Simulation summary

crystal & space group & functional & remark & result \\
\hline
face-centered cubic elemental lead & - & PBEsol+SOC & - & unit cell volume 120.6 Å³; number of atoms in the cell 4 \\
Cu3TaTe4 & P-43m & HSE06+D3 & - & cell volume V 196.6 Å³; number of formula units Z 1 \\
Zn$_{6}$IrCaBa & P3m1 & r2SCAN meta-GGA & - & unit-cell volume (Z = 1) 178.6 Å³ \\
rhombohedral elemental bismuth & R$\bar{3}$m & DFT-LDA & - & cell volume (hexagonal axes, 6 atoms) 200.5 Å³; volume per atom 33.42 Å³ \\
Ga2 In2 S1 Se2 Te1 & Pm & r2SCAN+D3(BJ) & - & unit cell volume (8 atoms) 223.6 Å³ \\
Cu3Au-type SnNi$_{3}$ & - & DFT (PBE) & - & unit-cell volume 52.08 Å³; number of formula units Z 1 \\
CuMoCa$_{2}$ & Pmc2$_{1}$ & r2SCAN meta-GGA & - & unit-cell volume 2223 Å³; number of formula units Z 20 \\
BiCuBaTe$_{3}$ & P2$_{1}$/m & r2SCAN meta-GGA & - & cell volume V 408.8 Å³; number of formula units Z 2 \\
SiGe & Pmma & GFN1-xTB (tight binding) & - & unit cell volume (4 atoms) 92.40 Å³ \\
AtBr$_{2}$Cl & Cmc2$_{1}$ & HSE06+D3 & doubtful: it relaxed to a cell whose proportions differ from the given one's by over 8% & unit cell volume 594.8 Å³; number of atoms in the cell 16 \\
Ti$_{2}$TaPb$_{3}$O$_{9}$ & P$\bar{3}$m1 & MACE-MPA-0 (machine-learned potential) & - & unit cell volume 195.3 Å³; number of formula units Z 1 \\
zinc carbodiimide & R$\bar{3}$m & PBEsol+U & - & unit cell volume (hexagonal axes, Z = 3) 121.1 Å³; volume per atom 10.10 Å³ \\
ilmenite sodium metaantimonate & R$\bar{3}$ & DFT (PBEsol) & - & volume of the unit cell (hexagonal axes, Z = 6) 394.5 Å³ \\
NbSiO$_{4}$ & I4$_{1}$md & r2SCAN meta-GGA & - & unit cell volume 233.7 Å³; number of formula units Z 4 \\
RbH$_{2}$PO$_{3}$S & Cm & DFT (PBEsol) & - & unit cell volume 241.1 Å³; number of formula units Z 2 \\
Pb2Bi2Se5 & P-3m1 & rev-vdW-DF2 & - & volume of the conventional unit cell (Z = 1) 261.7 Å³ \\
Mn$_{23}$Th$_{6}$ & Fm$\bar{3}$m & r2SCAN meta-GGA & - & unit cell volume (116 atoms) 2126 Å³ \\
AlCdCuS$_{3}$ & Cm & r2SCAN meta-GGA & - & conventional cell volume 245.6 Å³; number of formula units Z 2 \\
cadmium monosulfide & P6$_{3}$mc & BLYP+D3 & - & unit cell volume (16 atoms) 404.3 Å³ \\
SnCdLi & P6$_{3}$/mmc & DFT (PBE) & - & cell volume 138.4 Å³; number of atoms in the cell 6 \\
antiperovskite SnLa$_{3}$N & - & r2SCAN meta-GGA & - & cell volume V (Z = 1) 133.5 Å³ \\
Th$_{8}$C & Fm$\bar{3}$m & r2SCAN meta-GGA & - & unit cell volume (Z = 4) 1066 Å³ \\
SnB$_{2}$TiO$_{6}$ & R$\bar{3}$ & revTPSS & - & volume of the unit cell (hexagonal axes, 30 atoms) 336.4 Å³; volume per atom 11.21 Å³ \\
Cd$_{4}$BH$_{4}$I$_{7}$ & P3m1 & r2SCAN+rVV10 & - & unit cell volume (16 atoms) 426.4 Å³ \\